{"compound": "zinc-blende GaSb", "space_group": "F-43m", "system": "Zn on Ga's site next to Zn on Ga's site", "method": "r²SCAN", "lowest energy found relative to the nearest pair (charge -2, 6.13 Å apart) [eV]": -0.08}
{"compound": "3C-GaP", "system": "(Cd_Ga + Si_Ga) complex", "method": "r²SCAN", "lowest energy found relative to the nearest pair (charge 0, 5.45 Å apart) [eV]": 0.15}
{"compound": "wurtzite GaN", "space_group": "P63mc", "system": "Mg on Ga's site next to Mg on Ga's site", "method": "r²SCAN", "lowest energy found relative to the nearest pair (charge -2, 4.5 Å apart) [eV]": -0.21}